Within r²SCAN, Co2TaIn (space group Fm-3m, #225) is found to have a calculated whole band gap of the insulating spin of 1.20 eV. ZnCoO(PO4) (space group P-1) was studied in r2SCAN+U, where its volume equals 11 Å³ per atom. Within r2SCAN+rVV10, SnAs2 (space group Pa-3) is found to have an absorption of a small sphere in water (400 to 700 nm) of 10 μm²/μm³ and an absorption of a small sphere in water (700 to 1350 nm) of 3.8 μm²/μm³. non-crystalline 39.1Al2O3·37.7HfO2·17.4SiO2·5.8Y2O3 was studied in r2SCAN+rVV10 (remark: a learned potential made the glass), where its density equals 5.26 g/cm³. ZnNiPt2O6 (space group Cmmm, #65) (temperature: 300 K) was studied in r2SCAN+U, where its frequency below which heat is carried in 100 nm grains (50%) equals 125 cm-1 and its frequency below which heat is carried in 100 nm grains (90%) equals 316 cm-1. Within r2SCAN with HSE06 band edges, interstitial N in LiSi2N3 (space group Cmc2_1, #36) is found to have a unpaired electrons (charge +2) of 1, a unpaired electrons (charge +1) of 2, a unpaired electrons (charge 0) of 1, a unpaired electrons (charge -1) of 0.00, a unpaired electrons (charge -2) of 1 and a unpaired electrons (charge -3) of 0.00. AcMgGeBr (space group R-3m) was studied in r2SCAN+rVV10, where its electron density of states mass equals 1.3 m_e, its effective density of conduction states at 300 K equals 3.8e+19 per cm³, its distance to the next conduction band equals 0.15 eV, its hole mass equals 2.5 m_e, its hole density of states mass equals 4.5 m_e and its effective density of valence states at 300 K equals 2.4e+20 per cm³. Within r2SCAN+rVV10, CsRbAs2P (space group Fmmm) is found to have an energy above hull of 19 meV/atom, a cohesive energy of 2.81 eV/atom and a density of 3.72 g/cm³.